First-principles data

Hg2Mg5Se3Te4 [R3m] | r2SCAN | unit cell volume (hexagonal axes) 1301 Å³ | number of atoms in the cell 42
YLuCl6 [R-3] | r2SCAN+rVV10 | unit cell volume (hexagonal axes, Z = 3) 639.6 Å³
Bi2PdLa [P4/nmm] | HSE06 | unit cell volume (Z = 2) 218.1 Å³
CdZn2O3 [Cmc21] | PET-OMat-S+D3(BJ) (machine-learned potential) | unit cell volume (24 atoms) 322.9 Å³
Ga2PN [Pmc21] | GAM | unit cell volume 129.8 Å³ | number of formula units Z 2 | volume per atom 16.23 Å³
In2STe2 [I41md] | LDA | unit cell volume (Z = 4) 773.3 Å³ | volume per atom 38.67 Å³
PbCd3S4 [Pm-3m] | MS1 | unit cell volume (Z = 1) 177.3 Å³
Zn6Cd2SeTe7 [Pmm2] | PBEsol | unit cell volume 459.9 Å³ | number of atoms in the cell 16